First-principles data

Ta₂NbW [P4/mmm] was studied in r²SCAN, where its plasma frequency equals 8.26 eV, its rms Fermi velocity equals 6.59 ×10⁵ m/s, its resistivity times mean free path equals 5.07 ×10⁻¹⁶ Ω m², its lowest plasma frequency equals 8.16 eV, its highest plasma frequency equals 8.47 eV and its resistivity times mean free path along best axis equals 4.84 ×10⁻¹⁶ Ω m². Within r²SCAN, Sc6Ag5In [Cmmm] is found to have a plasma frequency of 3.67 eV, a rms Fermi velocity of 4.02 ×10⁵ m/s, a resistivity times mean free path of 15.5 ×10⁻¹⁶ Ω m², a lowest plasma frequency of 3.52 eV, a highest plasma frequency of 3.79 eV and a resistivity times mean free path along best axis of 14.5 ×10⁻¹⁶ Ω m².